DFT results

At the a learned potential level, a-S<sub>48</sub>Ge<sub>32</sub>Sb<sub>20</sub> shows a density ρ of 3.905 g/cm3, an atom density of 37.342 atoms/nm³ and an average coordination number of 2.856.
At the r2SCAN+rVV10 level, orthorhombic BaLaPdS<sub>3</sub> [Cmcm] shows an ε″ (interband, 3 eV) of 1.6 and an ε″ (interband, 5 eV) of 5.0.
At the r2SCAN meta-GGA level, BaYBO4 [P21/m] shows a formation energy relative to the convex hull of 66 meV/atom, an E<sub>coh</sub> of 6.66 eV/atom and a density ρ of 5.56 g/cm3.
According to r2SCAN+rVV10, rhombohedral Y<sub>2</sub>CBr<sub>2</sub> [R-3m] (at 600 K) has a wavenumber below which vibrational modes carry 50% of the heat current of 61 1/cm and a wavenumber below which vibrational modes carry 90% of the heat current of 164 1/cm.
According to r2SCAN meta-GGA, a (113)-oriented tetragonal NiCu<sub>2</sub>Au<sub>5</sub> surface [P4/mmm] (no spin) has a surface energy per unit area of 1.18 J m-2.
According to DFT (PBEsol), a (11-20)-oriented rhombohedral magnesium nitride surface [R-3c] (10.8 Å film) has a VBM depth below vacuum of 3.00 eV.
According to HSE06 hybrid DFT, orthorhombic CuSbS [Pnma] has a K<sub>HSE06</sub> of 55 GPa, a shear modulus calculated with the HSE06 hybrid functional of 26 GPa and a HSE06 Young's modulus of 67 GPa.
According to r2SCAN meta-GGA, tetragonal YNiHgSi<sub>2</sub> [I-4m2] has a min. optical phonon freq. at Γ (imag. as negative) of 78.49 1/cm.